Calculated properties

Calculations on K5Co2S6 (C2/m) with r²SCAN yield a cell volume of 752.7 Å³ and a number of formula units Z of 2.
Calculations on YScGa4N6 (No. 8) with MACE-MPA-0 (machine-learned potential) yield a unit cell volume (24 atoms) of 310.7 Å³.
Calculations on BaAg2Sn3 (No. 191) with r²SCAN+D3(BJ)-ATM yield a unit cell volume (Z = 1) of 159.6 Å³.
Calculations on vacancy-ordered double perovskite rubidium hexaiodoplatinate with rev-vdW-DF2 yield a unit cell volume of 1400 Å³ and a number of atoms in the cell of 36.
With LDA, we obtain for FeCoNi (No. 44) a unit cell volume of 61.53 Å³, a number of formula units Z of 2 and a volume per atom of 10.26 Å³.
With GGA-PBEsol, we obtain for tetragonal SrHfO3 (I4/mcm) a unit cell volume (20 atoms) of 269.4 Å³.
With PBE+D3(BJ), we obtain for Hg2AsF (No. 160) a cell volume (hexagonal axes) of 302.2 Å³ and a number of formula units Z of 3.
With vdW-DF3-opt2, we obtain for RbCaCO3F (No. 187) a unit cell volume (7 atoms) of 104.1 Å³.
Calculations on iron diboride (No. 59) with r²SCAN yield a unit-cell volume of 45.35 Å³ and a number of formula units Z of 2.
With GGA-PBE, we obtain for Cu3SiTe (No. 47) a unit cell volume (5 atoms) of 90.06 Å³.
With GGA-PBEsol, we obtain for IrPdPtAgO6 (R3) a volume of the unit cell (hexagonal axes, Z = 3) of 347.4 Å³.
With PET-OMat-S (machine-learned potential), we obtain for LiMnBi2 (No. 129) (remark: not the ground state) a conventional cell volume of 200.5 Å³ and a number of formula units Z of 2.
Calculations on PN2Cl5 (No. 1) with r²SCAN+D4 yield a unit cell volume (8 atoms) of 210.6 Å³.
With r²SCAN, we obtain for VW4Cr3 (No. 123) a unit cell volume (Z = 1) of 110.8 Å³.
Calculations on WPd12 (No. 204) with r²SCAN yield a unit cell volume of 403.0 Å³ and a number of atoms in the cell of 26.
With SevenNet-0+D3(BJ) (machine-learned potential), we obtain for CdZn5S6 (No. 38) a unit cell volume (Z = 2) of 522.0 Å³.